Computed values

- Cu$_2$MnV$_3$S$_8$ (space group R$\bar{3}$m, #166): r2SCAN+rVV10 unit cell volume (hexagonal axes, 42 atoms) 709.8 Å³
- RbCd$_2$Bi$_2$ (space group P$\bar{3}$m1, #164): DFT (LDA) unit cell volume 166.6 Å³, number of atoms in the cell 5, volume per atom 33.33 Å³
- HfNi$_2$Pt (space group P4/mmm, #123): DFT (r2SCAN) unit cell volume 55.36 Å³, number of formula units Z 1
- ZnCrF$_5$ (space group P2$_1$/c, #14): r2SCAN+U unit cell volume 338.5 Å³, number of formula units Z 4
- ScB$_2$C (space group P4$_2$/mbc, #135): DFT (r2SCAN) unit cell volume 298.2 Å³, number of formula units Z 8, volume per atom 9.320 Å³
- Th$_3$ScPb$_3$Bi (space group Cm, #8): DFT-PBEsol unit cell volume 498.7 Å³, number of atoms in the cell 16, volume per atom 31.17 Å³
- zincblende BP: AM05 unit cell volume (Z = 4) 92.52 Å³
- InAl$_3$As$_2$Sb$_2$ (space group R3m, #160): PET-OMAD-S (machine-learned potential) unit cell volume (hexagonal axes) 653.8 Å³, number of formula units Z 3
- ScZn$_2$ (space group P6/mmm, #191): DFT-PBEsol unit cell volume 50.04 Å³, number of atoms in the cell 3
- Zr$_4$Ag$_3$ (space group I4/mmm, #139): PET-MAD-S 1.6 (machine-learned potential) unit cell volume 290.0 Å³, number of formula units Z 2
- Cu$_6$InAl (space group P$\bar{6}$m2, #187): r2SCAN+D4 unit cell volume 102.4 Å³, number of formula units Z 1, volume per atom 12.80 Å³
- Al3AsSe3 (space group Cm): r2SCAN+rVV10 unit cell volume 338.4 Å³, number of atoms in the cell 14
- ScAlSi$_2$ (space group P$\bar{3}$m1, #164): PBEsol+U unit cell volume (8 atoms) 139.6 Å³
- PdSiSe (space group Pca2$_1$, #29): PET-MAD-S 1.6 (machine-learned potential) unit cell volume (Z = 4) 215.9 Å³, volume per atom 17.99 Å³
- Ru$_3$WO$_8$ (space group Immm, #71): DFT (r2SCAN) unit cell volume (24 atoms) 258.5 Å³
- YAgTiS$_4$ (space group Imma, #74): hybrid DFT (HSE06) unit cell volume 618.0 Å³, number of formula units Z 4
- ordered In$_{0.6}$Ga$_{0.4}$P$_{0.4}$Sb$_{0.6}$ (space group C2, #5): DFT-PBEsol unit cell volume 563.6 Å³, number of atoms in the cell 20
- YCu$_2$ (space group I4/mmm, #139): DFT (r2SCAN) unit cell volume (6 atoms) 104.4 Å³
- BaPdSb$_2$ (space group P4/nmm, #129): r2SCAN+rVV10 unit cell volume (8 atoms) 236.4 Å³
- CeCdF$_6$ (space group R$\bar{3}$, #148): DFT (r2SCAN) unit cell volume (hexagonal axes, Z = 3) 491.8 Å³
- TiO$_2$ (space group P4$_2$/nmc, #137): PET-MAD-S 1.6 (machine-learned potential) unit cell volume 59.40 Å³, number of formula units Z 2
- Y$_3$Au$_4$Si$_4$ (space group Immm, #71): DFT (r2SCAN) unit cell volume (22 atoms) 418.7 Å³, volume per atom 19.03 Å³
- BaAlSn$_3$ (space group Cm, #8): DFT (r2SCAN) unit cell volume 622.4 Å³, number of formula units Z 4, volume per atom 31.12 Å³
- Ba$_7$ZnFe$_8$As$_{16}$O$_{44}$ (space group Pm, #6): r2SCAN+U unit cell volume (76 atoms) 1221 Å³